With HSE06+SOC, we obtain for hexagonal BaTiS3 [P63/mmc] an electron mass in the lightest direction of 0.19 m_e, an electron mass in the heaviest direction of 0.24 m_e, an electron density of states mass of 0.19 m_e, an effective density of conduction states at 300 K of 2.1e+18 per cm³, a hole mass of 0.73 m_e and a hole mass in the lightest direction of 0.61 m_e.

With HSE06, we obtain for CaCu3V4O12 [#148] an electron mass in the lightest direction of 0.66 m_e, an electron mass in the heaviest direction of 1.4 m_e, an electron density of states mass of 0.76 m_e, an effective density of conduction states at 300 K of 1.7e+19 per cm³, a hole mass of 3.7 m_e and a hole mass in the lightest direction of 3.5 m_e.

Calculations on V5Te4 [#12] with HSE06 yield an electron mass in the lightest direction of 0.39 m_e, an electron mass in the heaviest direction of 1.4 m_e, an electron density of states mass of 0.68 m_e, an effective density of conduction states at 300 K of 1.4e+19 per cm³, a hole mass of 0.24 m_e and a hole mass in the lightest direction of 0.15 m_e.

Calculations on ordered CdSnSb1.5P0.5 [#5] with HSE06+SOC yield an electron mass in the lightest direction of 0.032 m_e, an electron mass in the heaviest direction of 0.042 m_e, an electron density of states mass of 0.029 m_e, an effective density of conduction states at 300 K of 1.2e+17 per cm³, a hole mass of 0.27 m_e and a hole mass in the lightest direction of 0.15 m_e.